Within r²SCAN, CaSnTe2 [R-3m] is found to have a minimum optical phonon frequency ω_min at the Γ point (imaginary modes negative) of 54.08 cm⁻¹.
anatase-type TaNO (under biaxial strain of +1.5% in the (001) plane) was studied in PBEsol, where its minimum optical phonon frequency ω_min at the Γ point (imaginary modes negative) equals 81.54 cm⁻¹, its mean electronic dielectric constant ε_∞ equals 7.610 and its directionally averaged long-wavelength refractive index equals 2.759.
Ca2HgP2 [I4/mmm] was studied in BLYP, where its minimum optical phonon frequency ω_min at the Γ point (imaginary modes negative) equals 52.77 cm⁻¹.
TaRhAu2 [#123] was studied in PBEsol, where its minimum optical phonon frequency ω_min at the Γ point (imaginary modes negative) equals 40.77 cm⁻¹.
WMo2Cr [#216] (under biaxial strain of -0.75% in the (001) plane) was studied in BEEF-vdW, where its minimum optical phonon frequency ω_min at the Γ point (imaginary modes negative) equals 180.3 cm⁻¹.
Within r²SCAN, Ba4PoTe3 [Pm-3m] is found to have a minimum optical phonon frequency ω_min at the Γ point (imaginary modes negative) of 38.23 cm⁻¹, a mean electronic dielectric constant ε_∞ of 5.477, a directionally averaged long-wavelength refractive index of 2.340 and a Δn (n_e − n_o) of 0.000.
Sr2AgAuO4 [#12] (under biaxial strain of +1% in the (100) plane) was studied in r²SCAN, where its minimum optical phonon frequency ω_min at the Γ point (imaginary modes negative) equals 59.39 cm⁻¹.
Within PBEsol, In3As2 [R-3m] is found to have a minimum optical phonon frequency ω_min at the Γ point (imaginary modes negative) of 62.62 cm⁻¹.
ZrZn3 [#221] was studied in MACE-MPA-0 (machine-learned potential), where its minimum optical phonon frequency ω_min at the Γ point (imaginary modes negative) equals 98.62 cm⁻¹.
Sn2GePb9 [#156] was studied in HISS, where its minimum optical phonon frequency ω_min at the Γ point (imaginary modes negative) equals 13.98 cm⁻¹.
Within PBEsol, La2FeZnO6 [R-3] is found to have a minimum optical phonon frequency ω_min at the Γ point (imaginary modes negative) of 56.86 cm⁻¹.
PdPtBr6 [#148] (fixed NiPtBr6 cell) was studied in r²SCAN (remark: doubtful: a missing or small moment may come from starting with too little spin, or none), where its minimum optical phonon frequency ω_min at the Γ point (imaginary modes negative) equals 58.84 cm⁻¹.